First-principles data

Within mBEEF, Cd<sub>3</sub>Zn<sub>2</sub>Se<sub>3</sub>Te<sub>2</sub> [No. 160] (at 2 GPa) is found to have an electronic density of states near the Fermi level (within about 0.2 eV) of 0.225 states/eV per atom.

La<sub>2</sub>Zn<sub>5</sub>Al<sub>3</sub> [No. 115] (at 1.5 GPa) was studied in r2SCAN+SOC (remark: doubtful), where its electronic density of states near the Fermi level (within about 0.2 eV) equals 0.364 states/eV per atom.

Within mBEEF, Ca<sub>2</sub>IrB [No. 160] is found to have an electronic density of states near the Fermi level (within about 0.2 eV) of 0.536 states/eV per atom.

SrPd<sub>2</sub>GeP [No. 107] was studied in MS0, where its electronic density of states near the Fermi level (within about 0.2 eV) equals 0.435 states/eV per atom.